[r2SCAN] InScYZn (F-43m, cubic): minimum scandium–zinc bond distance d_min = 3.09 angstrom, minimum yttrium–indium bond distance d_min = 3.09 angstrom, minimum yttrium–zinc bond distance d_min = 3.09 angstrom